[DFT-r2SCAN] rhombohedral ZrMoC2 in R-3m: zirconium electric field gradient (Vzz) = 2.80 ×10²¹ V/m², asymmetry parameter of the electric field gradient at Zr = 0.00, magnitude of the Zr quadrupole coupling constant = 11.9 MHz, highest nuclear quadrupole resonance frequency of zirconium = 3.57 MHz, molybdenum electric field gradient (Vzz) = -7.59 ×10²¹ V/m², asymmetry parameter of the electric field gradient at Mo = 0.00
[r²SCAN+rVV10] Ca8As5At in I-4: astatine electric field gradient (Vzz) = 5.61 ×10²¹ V/m², asymmetry parameter of the electric field gradient at At = 0.00
[DFT-r2SCAN] triclinic RbPTeO5 in P-1: rubidium electric field gradient (Vzz) = -5.59 ×10²¹ V/m², asymmetry parameter of the electric field gradient at Rb = 0.69, magnitude of the Rb quadrupole coupling constant = 18.0 MHz, highest nuclear quadrupole resonance frequency of rubidium = 9.71 MHz, phosphorus electric field gradient (Vzz) = -3.98 ×10²¹ V/m², asymmetry parameter of the electric field gradient at P = 0.25
[DFT-r2SCAN] tetragonal NaAmNb4O12 in I4/mmm: sodium electric field gradient (Vzz) = 0.052 ×10²¹ V/m², asymmetry parameter of the electric field gradient at Na = 0.00, magnitude of the Na quadrupole coupling constant = 0.130 MHz, highest nuclear quadrupole resonance frequency of sodium = 0.065 MHz, niobium electric field gradient (Vzz) = 4.06 ×10²¹ V/m², asymmetry parameter of the electric field gradient at Nb = 0.70
[DFT-r2SCAN] hexagonal LaFeNi3Cu in P-6m2: lanthanum electric field gradient (Vzz) = 6.71 ×10²¹ V/m², asymmetry parameter of the electric field gradient at La = 0.00, magnitude of the La quadrupole coupling constant = 33.4 MHz, highest nuclear quadrupole resonance frequency of lanthanum = 7.16 MHz, iron electric field gradient (Vzz) = -8.53 ×10²¹ V/m², asymmetry parameter of the electric field gradient at Fe = 0.00
[DFT-r2SCAN] Ti8Zn in I4/mmm: zinc electric field gradient (Vzz) = -1.59 ×10²¹ V/m², asymmetry parameter of the electric field gradient at Zn = 0.05, magnitude of the Zn quadrupole coupling constant = 4.69 MHz, highest nuclear quadrupole resonance frequency of zinc = 1.41 MHz
[DFT-r2SCAN] tetragonal Ag2AuSb in I4/mmm: silver electric field gradient (Vzz) = -0.53 ×10²¹ V/m², asymmetry parameter of the electric field gradient at Ag = 0.00, antimony electric field gradient (Vzz) = -2.17 ×10²¹ V/m², asymmetry parameter of the electric field gradient at Sb = 0.00, magnitude of the Sb quadrupole coupling constant = 28.5 MHz, highest nuclear quadrupole resonance frequency of antimony = 8.55 MHz
[DFT-r2SCAN] monoclinic Y2Sc2C2N in C2/m: carbon electric field gradient (Vzz) = 1.36 ×10²¹ V/m², asymmetry parameter of the electric field gradient at C = 0.13, nitrogen electric field gradient (Vzz) = -2.22 ×10²¹ V/m², asymmetry parameter of the electric field gradient at N = 0.21, magnitude of the N quadrupole coupling constant = 1.10 MHz, highest nuclear quadrupole resonance frequency of nitrogen = 0.881 MHz
[DFT-r2SCAN] monoclinic La2AuGe in P21/m: germanium electric field gradient (Vzz) = -4.45 ×10²¹ V/m², asymmetry parameter of the electric field gradient at Ge = 0.38, magnitude of the Ge quadrupole coupling constant = 21.1 MHz, highest nuclear quadrupole resonance frequency of germanium = 3.47 MHz
[DFT-r2SCAN] orthorhombic MgInGa2 in Pmmn: magnesium electric field gradient (Vzz) = -0.28 ×10²¹ V/m², asymmetry parameter of the electric field gradient at Mg = 0.02, magnitude of the Mg quadrupole coupling constant = 1.33 MHz, highest nuclear quadrupole resonance frequency of magnesium = 0.399 MHz, indium electric field gradient (Vzz) = 1.32 ×10²¹ V/m², asymmetry parameter of the electric field gradient at In = 0.85
[DFT-r2SCAN] Co2GaGe2 in P-3m1: cobalt electric field gradient (Vzz) = 0.02 ×10²¹ V/m², gallium electric field gradient (Vzz) = 12.0 ×10²¹ V/m², asymmetry parameter of the electric field gradient at Ga = 0.00, magnitude of the Ga quadrupole coupling constant = 49.6 MHz, highest nuclear quadrupole resonance frequency of gallium = 24.8 MHz, germanium electric field gradient (Vzz) = -12.9 ×10²¹ V/m²
[DFT-r2SCAN] monoclinic Ti8VBi2 in C2/m: vanadium electric field gradient (Vzz) = -5.35 ×10²¹ V/m², asymmetry parameter of the electric field gradient at V = 0.57, magnitude of the V quadrupole coupling constant = 6.73 MHz, highest nuclear quadrupole resonance frequency of vanadium = 1.39 MHz, bismuth electric field gradient (Vzz) = -11.9 ×10²¹ V/m², asymmetry parameter of the electric field gradient at Bi = 0.78
[DFT-r2SCAN] rhombohedral PtRhO2 in R-3m: rhodium electric field gradient (Vzz) = 3.09 ×10²¹ V/m², asymmetry parameter of the electric field gradient at Rh = 0.00, oxygen electric field gradient (Vzz) = 4.22 ×10²¹ V/m², asymmetry parameter of the electric field gradient at O = 0.00, magnitude of the O quadrupole coupling constant = 2.61 MHz, highest nuclear quadrupole resonance frequency of oxygen = 0.783 MHz
[r²SCAN+rVV10] monoclinic Tl3BSeS2 in P21/m: boron electric field gradient (Vzz) = 2.31 ×10²¹ V/m², asymmetry parameter of the electric field gradient at B = 0.25, magnitude of the B quadrupole coupling constant = 2.26 MHz, highest nuclear quadrupole resonance frequency of boron = 1.14 MHz, selenium electric field gradient (Vzz) = 12.1 ×10²¹ V/m², asymmetry parameter of the electric field gradient at Se = 0.75
[DFT-r2SCAN] monoclinic KLiTmF5 in P21/c: potassium electric field gradient (Vzz) = -1.23 ×10²¹ V/m², asymmetry parameter of the electric field gradient at K = 0.59, magnitude of the K quadrupole coupling constant = 1.79 MHz, highest nuclear quadrupole resonance frequency of potassium = 0.948 MHz, lithium electric field gradient (Vzz) = 0.099 ×10²¹ V/m², asymmetry parameter of the electric field gradient at Li = 0.36
[r²SCAN+U] tetragonal Na2CaNpF8 in I-4m2: calcium electric field gradient (Vzz) = -0.34 ×10²¹ V/m², asymmetry parameter of the electric field gradient at Ca = 0.00, magnitude of the Ca quadrupole coupling constant = 0.340 MHz, highest nuclear quadrupole resonance frequency of calcium = 0.073 MHz, fluorine electric field gradient (Vzz) = 3.69 ×10²¹ V/m², asymmetry parameter of the electric field gradient at F = 0.22